Calculated properties

1T-PtTe2 | vdW-DF3-opt2 | crystal density 9.98 g/cm^3 | decomposition energy ΔE_d (compound minus competing phases) -74 meV/atom | density of states at the Fermi energy 0.46 per eV per atom [experiment: density = 10.16 g/cm³ (moncheite)]